Computed values

Within DFT-r2SCAN, AuPt2Ti (Pmmn, no. 59) is found to have an elastic constant C44 of 71.1 GPa, an elastic constant C55 of 60.3 GPa and an elastic constant C66 of 48.6 GPa.
InMgTm (P-62m, no. 189) was studied in DFT-r2SCAN, where its elastic constant C11 equals 112 GPa, its elastic constant C12 equals 27.9 GPa, its elastic constant C13 equals 38.4 GPa, its elastic constant C33 equals 114 GPa and its elastic constant C44 equals 57.7 GPa.
Within DFT-r2SCAN, NbGaCa2O6 (C2/m, no. 12) is found to have an elastic constant C11 of 309 GPa, an elastic constant C12 of 104 GPa, an elastic constant C13 of 132 GPa, an elastic constant C22 of 312 GPa, an elastic constant C23 of 117 GPa and an elastic constant C33 of 332 GPa.
Within DFT-r2SCAN, AlCr6P (Pm-3, no. 200) is found to have an elastic constant C11 of 294 GPa, an elastic constant C12 of -0.2 GPa and an elastic constant C44 of 127 GPa.
Dy3SbO3 (C2/m, no. 12) was studied in DFT-r2SCAN, where its elastic constant C11 equals 172 GPa, its elastic constant C12 equals 82.8 GPa, its elastic constant C13 equals 67.0 GPa, its elastic constant C22 equals 209 GPa, its elastic constant C23 equals 82.2 GPa and its elastic constant C33 equals 160 GPa.
Within r2SCAN+rVV10, Y2ScIn3Te6 (C2/m) is found to have an elastic constant C46 of 13.2 GPa.
Within DFT-r2SCAN, Al5Ag2 (C2/m, no. 12) is found to have an elastic constant C46 of 0.8 GPa.
MgInVO4 (P41) was studied in r2SCAN+U, where its elastic constant C11 equals 256 GPa, its elastic constant C12 equals 100 GPa, its elastic constant C13 equals 127 GPa, its elastic constant C33 equals 222 GPa, its elastic constant C44 equals 84.4 GPa and its elastic constant C66 equals 52.9 GPa.
Within DFT-r2SCAN, NbYCa2O6 (C2/m, no. 12) is found to have an elastic constant C46 of -1.9 GPa.
Within r2SCAN+rVV10, Ca5Sb3 (P63/mcm, no. 193) is found to have an elastic constant C11 of 102 GPa, an elastic constant C12 of 25.8 GPa, an elastic constant C13 of 18.2 GPa, an elastic constant C33 of 55.6 GPa and an elastic constant C44 of 23.2 GPa.
La2PtSn3 (Cm) was studied in DFT-r2SCAN, where its elastic constant C46 equals -15.0 GPa.
Within DFT-r2SCAN, SnGaPt5 (P4/mmm, no. 123) is found to have an elastic constant C11 of 256 GPa, an elastic constant C12 of 174 GPa, an elastic constant C13 of 163 GPa, an elastic constant C33 of 265 GPa, an elastic constant C44 of 85.3 GPa and an elastic constant C66 of 101 GPa.